DFT results

vdW-DF3-opt2 gives Ruddlesden-Popper Sr2HfO4 (space group I4/mmm) a unit cell volume (Z = 2) of 212.9 Å³ and a volume per atom of 15.21 Å³.

r2SCAN predicts that Be₇Zn₃Cu₂₀O₄₀ (space group P3m1) has a unit cell volume of 642.6 Å³, a number of formula units Z of 1 and a volume per atom of 9.180 Å³.

GFN1-xTB (tight binding) predicts that ScB5P6 (space group Amm2) has a unit cell volume (24 atoms) of 368.6 Å³ and a volume per atom of 15.36 Å³.

r2SCAN gives platinum a unit cell volume (4 atoms) of 61.33 Å³.

r2SCAN gives Al₃In₃P₂Sb₄ (space group P3m1) a unit cell volume (Z = 1) of 348.9 Å³ and a volume per atom of 29.07 Å³.

LDA predicts that MgTe (space group P-3m1) has a unit cell volume (4 atoms) of 124.4 Å³.

r2SCAN gives ScBiS2 (space group C2/c) a unit cell volume (16 atoms) of 396.0 Å³.

PBEsol gives Al3NAs2 (space group Imm2) a unit cell volume of 212.6 Å³ and a number of atoms in the cell of 12.

PBEsol predicts that gray selenium (Se) has a unit cell volume of 71.68 Å³ and a number of atoms in the cell of 3.

optPBE-vdW predicts that FeMnO3 (space group R-3) has a unit cell volume (hexagonal axes) of 296.9 Å³, a number of atoms in the cell of 30 and a volume per atom of 9.896 Å³.

r²SCAN+rVV10 predicts that CsHf₁₂B₁₆Bi₇ (space group P3m1) has a unit cell volume of 621.0 Å³ and a number of atoms in the cell of 36.

PBEsol gives c-zirconium(IV) nitride (space group I-43d) a unit cell volume (Z = 4) of 301.4 Å³.

r2SCAN predicts that KSi2N3 (space group Pbcn) has a unit cell volume of 268.3 Å³ and a number of formula units Z of 4.

PBEsol gives delta′-niobium nitride a unit cell volume (4 atoms) of 41.70 Å³.

PET-MAD-S 1.6 (machine-learned potential) gives SrBaSi (space group F-43m) a unit cell volume of 475.0 Å³ and a number of formula units Z of 4.

PBEsol predicts that imiterite (HgAg₂S₂) has a unit cell volume of 197.0 Å³ and a number of formula units Z of 2.

r2SCAN gives SnMg₂Li (space group I4/mmm) a unit cell volume of 336.0 Å³ and a number of atoms in the cell of 16.

LDA gives WCo (space group Pm-3m) (remark: not the ground state; doubtful) a unit cell volume (2 atoms) of 25.31 Å³.

r²SCAN+U gives Cr₉Ba₁₂Sb₃O₃₄ (space group R3) a unit cell volume (hexagonal axes, 174 atoms) of 2513 Å³ and a volume per atom of 14.44 Å³.

r2SCAN predicts that W3Mo5N8 (space group P-6m2) has a unit cell volume (16 atoms) of 161.3 Å³.

r2SCAN predicts that Be₂ZnSe₃ (space group Imm2) has a unit cell volume (Z = 2) of 226.8 Å³.

r²SCANh predicts that RhBa₂₄N₇F₂₄ (space group Cm) has a unit cell volume (Z = 2) of 2584 Å³.

PBEsol predicts that HgBa₂O₂Br₂ (space group C2/m) has a unit cell volume of 358.0 Å³ and a number of atoms in the cell of 14.

LDA predicts that Pt₂TiZrSi₂ (space group P-4m2) has a unit cell volume of 103.6 Å³, a number of atoms in the cell of 6 and a volume per atom of 17.27 Å³.

MACE-MPA-0 (a learned potential that was trained on PBE), at its own relaxed structure and not DFT's gives CaCl2-type calcium bromide (remark: in space group P4_2/mnm) a unit cell volume of 207.9 Å³ and a number of formula units Z of 2.

PBEsol predicts that SnSi₅Ge₆ (space group P3m1) has a unit cell volume of 270.1 Å³, a number of formula units Z of 1 and a volume per atom of 22.51 Å³.

HSEsol gives ZnBr2 (space group I41/acd) a unit cell volume (96 atoms) of 3046 Å³.

r2SCAN predicts that Ni₂YSi₂ (space group I4/mmm) has a unit cell volume (10 atoms) of 147.9 Å³ and a volume per atom of 14.79 Å³.

r2SCAN predicts that AgAlZrTe4 (space group I-4) has a unit cell volume of 489.3 Å³ and a number of atoms in the cell of 14.

MS0 gives platinum monoboride (space group P-3m1) a unit cell volume (4 atoms) of 45.20 Å³.

r2SCAN gives perovskite GaYO₃ (space group Pnma) a unit cell volume of 219.6 Å³ and a number of atoms in the cell of 20.

PET-OMat-S (machine-learned potential) predicts that Co2NiIn2 (space group R3m) has a unit cell volume (hexagonal axes) of 223.0 Å³ and a number of atoms in the cell of 15.